Simulation summary

rhombohedral Al$_4$C$_3$ | BSE on r2SCAN | carbon K-edge XANES linear dichroic signal 0.94 Mb | BSE depth of the lowest-energy C K-edge XAS peak below the CBM -3.5 eV